Crystal & Space group & Method & Result \\
\hline
Cu2CoSnS4 (copper cobalt tin sulfide) & No. 121 & r²SCAN and PBEsol+U & strongest infrared line 329 cm-1; strongest infrared line's intensity 508 km/mol; total infrared intensity 1289 km/mol; highest polar longitudinal frequency 345 cm-1 \\
Mn3MoTi2 & No. 123 & r²SCAN with spin–orbit coupling & orbital moments (spins along c, Ti) -0.006 μB; orbital moments (spins along c, Mo) -0.004 μB; orbital moments (spins along a, Ti) -0.007 μB; orbital moments (spins along a, Mo) -0.005 μB \\